DFT results

Formula & Space group & Case & Functional & Remark & Result \\
\hline
monoclinic CrCuTe₄ & P2/m, #10 & - & HSE06 & - & density of states within about 0.2 eV of the Fermi level 0.186 states/eV per atom; spin polarisation near the Fermi level 22.77 %; largest spin moment on one atom 3.389 μB \\
rhombohedral Ru₂Rh₂Co & R3m, #160 & - & r²SCAN & - & density of states within about 0.2 eV of the Fermi level 1.045 states/eV per atom; spin polarisation near the Fermi level -15.76 %; largest spin moment on one atom 2.006 μB \\
cubic TiZr₂V & F4̄3m, #216 & - & PBEsol & - & density of states within about 0.2 eV of the Fermi level 1.712 states/eV per atom; mean Fermi velocity 3.012 10⁵ m/s; spin polarisation near the Fermi level -7.67 %; largest spin moment on one atom 1.517 μB \\
rhombohedral BaMgPdAl(112̄0) surface & R3m, #160 & 8.9 Å film & PBEsol & - & density of states within about 0.2 eV of the Fermi level 0.826 states/eV per atom \\
tetragonal SrRhNiBiSb & P4/nmm, #129 & +4.5% shear strain between [100] and [001] & r²SCAN & - & density of states within about 0.2 eV of the Fermi level 0.641 states/eV per atom; shear stress 1.396 GPa \\
cubic AuZn(001) surface & P2₁3, #198 & 5.0 Å film & HSE06 & doubtful & density of states within about 0.2 eV of the Fermi level 0.324 states/eV per atom \\
RhNi4 & I4/mmm & - & LDA & - & density of states within about 0.2 eV of the Fermi level 1.741 states/eV per atom; spin polarisation near the Fermi level -42.84 %; largest spin moment on one atom 0.637 μB; orbital moment of the most magnetic element 0.048 μB \\
trigonal As₅P₃ & P3m1, #156 & - & N12 & - & density of states within about 0.2 eV of the Fermi level 0.127 states/eV per atom \\
monoclinic Nb₄CN & C2/m, #12 & - & PBEsol & - & density of states within about 0.2 eV of the Fermi level 0.421 states/eV per atom; shear modulus (Hill average) 122.8 GPa; Young's modulus (Hill average) 315.4 GPa; Drude plasma energy (mean over directions) 4.742 eV; resistivity times mean free path, ρλ (mean over directions) 11.79 10⁻¹⁶ Ω m²; Poisson's ratio (Hill average) 0.284 \\
AuSb & I4/mmm & - & WC & - & density of states within about 0.2 eV of the Fermi level 0.497 states/eV per atom; mean Fermi velocity 9.699 10⁵ m/s \\
tetragonal Cs₂La₂Bi₂S & I4/mmm, #139 & - & PBEsol & - & density of states within about 0.2 eV of the Fermi level 0.517 states/eV per atom \\
rhombohedral CoNi₂Ag & R3̄m, #166 & - & PBEsol & - & density of states within about 0.2 eV of the Fermi level 1.208 states/eV per atom; mean Fermi velocity 2.909 10⁵ m/s; spin polarisation near the Fermi level -72.69 %; shear modulus (Hill average) 72.39 GPa; Young's modulus (Hill average) 192.3 GPa; elastic constant C11 321.0 GPa \\
orthorhombic PTe & Cmcm, #63 & - & optB88-vdW & - & density of states within about 0.2 eV of the Fermi level 0.462 states/eV per atom \\
NiAs-type PdTe(101̄0) surface & - & 7.2 Å film & rev-vdW-DF2 & - & density of states within about 0.2 eV of the Fermi level 0.588 states/eV per atom \\
trigonal HfNb₂Te₆ & P3̄1m, #162 & - & rVV10 & - & density of states within about 0.2 eV of the Fermi level 0.683 states/eV per atom \\
Ti4Co3Cu & Pmmm & +3% shear strain between [100] and [010] & vdW-DF2 & - & density of states within about 0.2 eV of the Fermi level 1.002 states/eV per atom; spin polarisation near the Fermi level 34.39 %; largest spin moment on one atom 0.822 μB \\
Bi3AlTe6 & R3m & - & rVV10 & - & density of states within about 0.2 eV of the Fermi level 0.042 states/eV per atom \\
orthorhombic Ca₂PSb₂ & Immm, #71 & - & HSE06 & - & density of states within about 0.2 eV of the Fermi level 0.202 states/eV per atom \\
Nb5Sn & Cmmm & - & LDA & - & density of states within about 0.2 eV of the Fermi level 0.861 states/eV per atom \\
trigonal HfZrTiTe₆ & P3m1, #156 & - & LDA (VWN) & - & density of states within about 0.2 eV of the Fermi level 0.418 states/eV per atom \\
V5Mn4Cu & P4/mmm & at 6 GPa & PBEsol & - & density of states within about 0.2 eV of the Fermi level 0.559 states/eV per atom \\
cubic NiF₃ & Pm3̄m, #221 & - & r2SCAN+rVV10 & - & density of states within about 0.2 eV of the Fermi level 0.138 states/eV per atom; spin polarisation near the Fermi level 87.86 %; largest spin moment on one atom 1.047 μB \\
hexagonal LaIrGe & P6̄m2, #187 & - & HSE06 & - & density of states within about 0.2 eV of the Fermi level 0.840 states/eV per atom; mean Fermi velocity 3.893 10⁵ m/s \\
infinite-layer SrCuO₂ & P4/mmm, #123 & at 4 GPa & r²SCAN & - & density of states within about 0.2 eV of the Fermi level 0.171 states/eV per atom; mean Fermi velocity 6.976 10⁵ m/s \\
orthorhombic NiPtCuAl₃ & Pmm2, #25 & at 5 GPa & AM05 & - & density of states within about 0.2 eV of the Fermi level 0.433 states/eV per atom \\
hexagonal BaSn₂ & P6/mmm, #191 & - & PBEsol+SOC & - & density of states within about 0.2 eV of the Fermi level 0.543 states/eV per atom \\
tetragonal CaMgNiGa₂ & P4/mmm, #123 & at 3 GPa & r²SCAN & - & density of states within about 0.2 eV of the Fermi level 0.438 states/eV per atom \\
tetragonal AuAg₂S₂ & I4/mmm, #139 & - & vdW-DF & - & density of states within about 0.2 eV of the Fermi level 0.252 states/eV per atom \\
tetragonal Zr₂AgAl & P4/mmm, #123 & +1.5% uniaxial strain along [110] & r²SCAN & doubtful: the average over energy may be far from the value at the Fermi level itself, and can even change the other way & density of states within about 0.2 eV of the Fermi level 0.799 states/eV per atom \\
trigonal Ti₃C₂ & P3̄m1, #164 & - & r²SCAN & - & density of states within about 0.2 eV of the Fermi level 0.645 states/eV per atom \\
rhombohedral InB₄P₃As₂ & R3m, #160 & - & LDA & - & density of states within about 0.2 eV of the Fermi level 0.181 states/eV per atom \\
tetragonal Pt₄Ni₃Sn(100) surface & I4/mmm, #139 & 7.8 Å film & PBEsol & - & density of states within about 0.2 eV of the Fermi level 1.327 states/eV per atom; spin polarisation near the Fermi level -38.89 %; largest spin moment on one atom 0.604 μB \\